First-principles data

- InNiMg₃ (space group C2/m): DFT (r2SCAN) nickel 3d density of states at the Fermi energy per eV per nickel atom 0.34, indium 5s density of states at the Fermi energy per eV per indium atom 0.047, indium 5p density of states at the Fermi energy per eV per indium atom 0.55
- TiInSe₂ (space group P6̄m2): DFT (r2SCAN) indium 5s density of states at the Fermi energy per eV per indium atom 0.17, indium 5p density of states at the Fermi energy per eV per indium atom 0.31, titanium 3d density of states at the Fermi energy per eV per titanium atom 1.27, selenium 4p density of states at the Fermi energy per eV per selenium atom 0.11